PET-OMAD-S (machine-learned potential) predicts that tetragonal Ga₂SiTe (I4̄2d, no. 122) has a unit cell volume (Z = 4) of 406.1 Å³. OFR2 predicts that hexagonal NbTe (P6̄m2, no. 187) has a unit cell volume of 42.47 Å³, a number of formula units Z of 1 and a volume per atom of 21.24 Å³. r2SCAN predicts that orthorhombic Zr₂PbBaO₆ (Amm2, no. 38) has a unit cell volume (20 atoms) of 295.8 Å³. PBE predicts that tetragonal BiAgK₂ (I4/mmm, no. 139) has a unit cell volume (32 atoms) of 1424 Å³.